| Compound | Symmetry | Theory | QP renormalization factor Z_VBM | Z factor at the conduction band edge |
|---|---|---|---|---|
| CrGaO6Pd | P42nm | GW (G0W0@HSE06) | 0.70 | 0.69 |
| AlO4Ru | P21/c | GW (G0W0@r²SCAN) | 0.67 | 0.68 |
| Cu2HgS2SiTe2 | C2 | GW (G0W0@r²SCAN) | 0.70 | 0.74 |
| MgV4O8 | C2 | GW (G0W0@r²SCAN) | 0.60 | 0.62 |
| CrO4Y | I41/a | GW (G0W0@r²SCAN) | 0.70 | 0.70 |
| AgGaSeTe | I212121 | GW (G0W0@r²SCAN) | 0.76 | 0.78 |
| RhSbSe | P213 | GW (G0W0@r²SCAN) | 0.77 | 0.75 |
| Ag2GeHgTe4 | I-4 | GW (G0W0@HSE06) | 0.75 | 0.76 |
| AsSe | P-3m1 | GW (G0W0@HSE06) | 0.78 | 0.78 |